- Ba3NSn (P6_3/mmc, no. 194), (11-20) surface, 11.3 Å slab: r2SCAN+SOC (remark: doubtful: it includes the strain energy of another functional's geometry) surface energy γ 0.52 J/m²
- AgInSn (R3m), (11-20) surface, 8.4 Å film: BEEF-vdW (remark: doubtful: it includes the strain energy of another functional's geometry) surface energy γ 0.32 J/m²
- BaO6SrZr2 (P4/mmm, no. 123), (001) surface: r²SCAN surface energy γ 1.14 J/m²
- CaNi3Sr (P3m1, no. 156), (11-20) surface, 6.0 Å slab: r²SCAN surface energy γ 1.01 J/m²
- GeN4Ti5 (P6_3/mmc, no. 194), (10-16) surface: r²SCAN surface energy γ 1.98 J/m²
- In3O2Sr9 (P-3m1, no. 164), (0001) surface, In-terminated, with 3 Sr beneath: r²SCAN surface energy γ 0.61 J/m²
- O10P2Sn5 (P-1, no. 2), (010) surface, O-terminated, with O and 2 Sn beneath: r²SCAN surface energy γ 0.26 J/m²
- N2OZr6 (Pnnm, no. 58), (213) surface: r²SCAN surface energy γ 2.05 J/m²
- IrN2Sr2 (I4/mmm, no. 139), (001) surface, 18.6 Å slab: PET-MAD-S 1.6 (machine-learned potential) surface energy γ 0.69 J/m²
- Ca2WO5 (P21), (100) surface: r2SCAN+U surface energy γ 0.80 J/m²
- CsI3Sr (Pnma, no. 62), (001) surface: r²SCAN surface energy γ 0.19 J/m²
- Cl3LiPb (R3c, no. 161), (01-12) surface: r2SCAN+rVV10 surface energy γ 0.30 J/m²